formula & symmetry & method & wavelength (dip in reflectance) [nm] & reflectance (dip in reflectance) [%] \\
\hline
VCr4Al & F-43m & DFT (r2SCAN) & 620 & 65 \\
NbPd₂Au & Pm & DFT (r2SCAN) & 430 & 53 \\
BaSn₄Bi₂ & C2/m & r2SCAN+rVV10 & 480 & 68 \\
ordered SrZn₂Sn₁.₅Ge₀.₅ & P4̄m2 & DFT (r2SCAN) & 740 & 45 \\